Simulation summary

Task: estimate the r2SCAN+SOC result for Pd7Zn (Fm-3m).
Answer: volume of the conventional unit cell 470.7 Å³ and number of formula units Z 4

Task: estimate the RPBE result for Au (Fm-3m).
Answer: volume of the conventional unit cell (4 atoms) 73.96 Å³ and volume per atom 18.49 Å³

Task: estimate the DFT-LDA result for Sn2InN (P63/mmc).
Answer: volume of the conventional unit cell 159.8 Å³ and number of atoms in the cell 8

Task: estimate the r2SCAN+rVV10 result for TlAgMoS4 (I-4).
Answer: volume of the conventional unit cell (14 atoms) 347.9 Å³